First-principles data

Q: What does DFT-r2SCAN give for cubic BaZrO3 (space group Pm-3m)?
A: The unit cell volume is 74.41 Å³ and the number of atoms in the cell is 5.

Q: What does PET-OMat-S+D3(BJ) (machine-learned potential) give for InAuCl4 (space group C2/m)?
A: The cell volume V is 315.1 Å³ and the number of formula units Z is 2.